Compound; Symmetry; System; Method; Remark; Result
BaAgScSe3; P21/m; N atom occupying a Se lattice site, site 2e at 0.54 0.25 0.36; DD-RSH-CAM; -; "(0/−) defect level above the top of the valence band 0.03 eV; (0/−) defect level below the bottom of the conduction band 1.72 eV"
K3Na4Hg4; Immm; -; r2SCAN meta-GGA; -; "ε″ (interband, 3 eV) 0.54; ε″ (interband, 5 eV) 2.1"
Sc7Sb; Fm-3m; -; r2SCAN meta-GGA; -; "fractional change in magnetic moment per fractional change in volume 0.25; hydrostatic bulk modulus 60.5 GPa"
Mg3VN2Se2; P21/c; -; r2SCAN+rVV10; -; atomic volume 15 Å³ per atom
Ca3Pd2Au (010); Cmmm; 7.4 Å film; DFT (PBEsol); -; electronic DOS in a window of about ±0.2 eV centered on the Fermi energy 0.418 states/eV per atom
starkeyite (MgSO4·4H2O); -; -; HSE06 hybrid DFT; -; "computed smallest direct band-gap energy E_g,dir 7.46 eV; computed E_gap with SO coupling 7.42 eV"
Ba4Se3Br; I4/mmm; -; Boltzmann equation in r2SCAN+rVV10; -; "off-diagonal fraction κ_OD/κ_L at 300 K (BTE, r2SCAN) 2.00 %; average phonon linewidth-to-frequency ratio at 300 K from the Boltzmann transport equation with r2SCAN 1.10 %"
Tl2NiTiO6; C2/m; -; r2SCAN+U; -; "Néel temperature 14 K; mean-field estimate of the ordering temperature 16 K; T_CW -16 K; magnon energy bandwidth 4.4 meV; maximum spin wave speed c_max 2.8 km s⁻¹; lowest magnon velocity 2.3 km s⁻¹"
rhombohedral β-CuSCN; -; -; r2SCAN meta-GGA; -; "elastic stiffness C11 58.2 GPa; elastic stiffness C12 32.8 GPa; elastic stiffness C13 35.9 GPa; elastic stiffness C33 223 GPa; elastic stiffness C44 7.4 GPa; elastic stiffness C14 1.8 GPa"
NiGa2TeO6; C2/c; -; r2SCAN+U; -; atomic volume 12 Å³ per atom
La3NiGeS7; P1; -; r2SCAN meta-GGA; -; effective hole mass along a direction 3 degrees from the crystallographic b axis 11 mₑ
ScCoGa2; Pnma; -; r2SCAN meta-GGA; -; electronic density of states at the Fermi level N(E_F) 0.60 per eV per atom
Hf2RuRh; Fm-3m; -; PET-OMAD-S (machine-learned potential); without LO-TO splitting; top zone-centre optical mode 157 cm⁻¹
BiSb3STe5; Pm; +2.4% uniaxial strain along [001]; vdW-DF-cx; -; computed energy band gap 0.3 eV
Pd5AgTe; P4/mmm; -; r2SCAN meta-GGA; -; computed E_gap with SO coupling 0.00 eV
Mn4FeGe3; P-31m; (10-10) surface; r2SCAN meta-GGA; -; γ_surf 1.4 J m-2